With hybrid DFT (HSE06), we obtain for Ac2GeAt2 (space group R-3m) a computed Eg^dir of 0.85 eV, a computed E_gap with SO coupling of 0.66 eV and a computed smallest direct gap including spin–orbit coupling (SOC) of 0.70 eV.
With DFT (r2SCAN), we obtain for CoRh9Ir2 (space group P4/mmm) a Fermi-level DOS including spin-orbit effects of 1.00 per eV per atom and a spin-orbit-corrected cohesive energy E_coh of 5.39 eV atom⁻¹.
Calculations on HgSiN (space group P-3m1) with r²SCAN+rVV10 yield a net magnetic moment μ of 0.0 μB per atom.
With DFT (r2SCAN), we obtain for Ba2Sr2Pt (space group P4/mmm) an interband ε2 at 0.5 eV of 27, an interband ε2 at 0.75 eV of 30, an interband ε2 at 1 eV of 23, an interband ε2 at 1.25 eV of 20, an interband ε2 at 1.5 eV of 16 and an interband ε2 at 2 eV of 6.9.